Calculated properties

At the DFT-r2SCAN level, Ti₃Rh₂Pd₂ (C2/m) shows a formation energy relative to the convex hull of 54 meV per atom, a cohesive energy (E_coh) of 5.42 eV per atom, a density of states at the Fermi level of 0.79 per eV per atom, a bare Sommerfeld coefficient of 13.02 mJ/(mol K²) and a density ρ of 8.90 g/cc.
At the DFT-r2SCAN level, Er₃Pd₂₀P₆ (Fm3̄m) shows a formation energy relative to the convex hull of 0.0 meV per atom, a density of states at the Fermi level of 0.42 per eV per atom, a bare Sommerfeld coefficient of 28.4 mJ/(mol K²) and a density ρ of 10.43 g/cc.
At the DFT-r2SCAN level, Sr₂NiBiN (P4/mmm) shows a formation energy relative to the convex hull of 78 meV per atom, a cohesive energy (E_coh) of 3.78 eV per atom, a density of states at the Fermi level of 0.32 per eV per atom, a bare Sommerfeld coefficient of 3.85 mJ/(mol K²), a density ρ of 6.46 g/cc and a formation enthalpy with spin-orbit coupling of -0.710 eV per atom.
At the DFT-r2SCAN level, Ca₆Ga₂Sb (Immm) shows a formation energy relative to the convex hull of 79 meV per atom, a cohesive energy (E_coh) of 2.86 eV per atom, a density of states at the Fermi level of 0.46 per eV per atom, a bare Sommerfeld coefficient of 9.81 mJ/(mol K²), a density ρ of 3.00 g/cc and a formation enthalpy with spin-orbit coupling of -0.553 eV per atom.